Calculated properties

r2SCAN run on monoclinic O2Zr in P21/c, nearest-neighbor Nb_Zr–O_i pair (remark: Nb_Zr–O_i(+1) is lower with its parts further apart) finished: metastable charge-state transition level (+/0) referenced to the VBM = 1.58 eV
r2SCAN run on HfO4Zr in Pc, nearest-neighbor Mg_Hf–Sc_Hf pair, ordered mixed crystal finished: metastable charge-state transition level (−/2−) referenced to the VBM = 0.94 eV, metastable charge-state transition level (2−/3−) referenced to the VBM = 0.69 eV
r2SCAN run on zinc blende BN, nearest-neighbor Be_B–H_i pair finished: metastable charge-state transition level (0/−) referenced to the VBM = 4.89 eV, metastable charge-state transition level (−/2−) referenced to the VBM = 3.79 eV
HSE06 run on Si2N2O in Cmc21, Al on Si's site next to F on O's site finished: metastable charge-state transition level (0/−) referenced to the VBM = 5.64 eV, metastable charge-state transition level (0/−) under the CBM = 0.97 eV, metastable charge-state transition level (−/2−) referenced to the VBM = 4.13 eV, metastable charge-state transition level (−/2−) under the CBM = 2.47 eV